crystal & space group & theory & result \\
\hline
CrPt5Sb & P4/mmm & r2SCAN meta-GGA & unit cell volume 117.4 Å³; number of atoms in the cell 7 \\
AgZn2AlS2O2 & Fmm2 & SevenNet-l3i5+D3(BJ) (machine-learned potential) & unit cell volume (32 atoms) 507.8 Å³ \\
GeB2Se5 & Pbcn & r2SCAN+rVV10 & unit cell volume (Z = 4) 819.8 Å³ \\
Hf2ZrNi4P4 & I-42m & r2SCAN meta-GGA & cell volume V 325.0 Å³; number of atoms in the cell 22 \\
Ag2Sb2MnS6 & C2/m & r2SCAN meta-GGA & unit cell volume (22 atoms) 464.0 Å³ \\
MnSbO3(OH) & P2_1 & r2SCAN meta-GGA & volume of the unit cell 144.2 Å³; number of atoms in the cell 14 \\
HfTiO4 & P2_1/m & MACE-MPA-0 (machine-learned potential) & unit cell volume 142.6 Å³; number of atoms in the cell 12 \\
hcp Ag & P6_3/mmc & SevenNet-l3i5 (machine-learned potential) & cell volume V (2 atoms) 36.11 Å³ \\
NaSbSeTe & R3m & PET-MAD-S 1.6 (machine-learned potential) & volume of the conventional unit cell (hexagonal axes, 12 atoms) 347.4 Å³; volume per atom 28.95 Å³ \\
Te & P3_121 & PET-MAD-S 1.6+D3(BJ) (machine-learned potential) & volume of the conventional unit cell (3 atoms) 104.6 Å³; volume per atom 34.88 Å³ \\
AgCd2AlTe4 & Pm & GGA-PBEsol & volume of the conventional unit cell 256.6 Å³; number of formula units Z 1 \\
Al5P3AsSb & R3m & HISS & unit cell volume (hexagonal axes) 670.7 Å³; number of formula units Z 3 \\
RbSc5Te8 & C2/m & MACE-MPA-0+D3(BJ) (machine-learned potential) & cell volume V 846.1 Å³; number of formula units Z 2 \\
CsHoZnTe3 & Cmcm & optB88-vdW & cell volume V (24 atoms) 857.5 Å³ \\
LaAg & Cmcm & AM05 & unit cell volume (8 atoms) 219.8 Å³ \\
Pb2ZrTiO6 & Fm-3m & r2SCAN meta-GGA & unit cell volume (40 atoms) 526.2 Å³; volume per atom 13.16 Å³ \\